Calculated properties

hybrid DFT (HSE06) run on BaSbO2Cl (Cmcm), Ba vacancy (remark: further charges may be stable) finished: transition level ε(0/1-) measured from the VBM = 0.79 eV, transition level ε(0/1-) measured down from the CBM = 3.19 eV, transition level ε(1-/2-) measured from the VBM = 0.82 eV, transition level ε(1-/2-) measured down from the CBM = 3.16 eV
DFT (r2SCAN) run on Mg₃Eu₄H₁₄ (P6̄2m) finished: pressure coefficient of the band gap dE_g/dP = -13.3 meV/GPa, calculated band-gap deformation potential dE_g/d ln V = 0.62 eV, calculated slope of the minimum direct gap vs. ln(V/V0) = 0.85 eV, volume scaling exponent of the magnetic moment = 0.01, incompressibility K = 47.0 GPa
DFT (r2SCAN) run on In₂TeO₆ (P321), (112̄0)-oriented surface finished: γ_surf = 1.34 J/m^2
r2SCAN+rVV10 run on Ca₃Sr₅Si₄ (Pm) finished: density ρ = 3.03 g/cm^3, ΔE vs. competing phases = 4 meV/atom, cohesive energy of the solid = 3.51 eV atom⁻¹
r2SCAN+rVV10 run on RbSO₂Br (Pmmn) finished: electron effective mass m* = 0.85 m_e
hybrid DFT (HSE06) run on ScYLa₂S₄ (P2/m) finished: calculated band gap = 0.00 eV
SevenNet-0 (machine-learned potential) run on MnCuBaS₃ (P2₁/m) finished: minimum optical phonon frequency ω_min at the Γ point (imaginary modes negative) = 41.90 1/cm
r2SCAN+rVV10 run on α-Ti₃AlC₂(0001) on a B1 MgO(100) substrate finished: shortest distance across the interface = 2.10 Å, interface dipole = 3.04 eV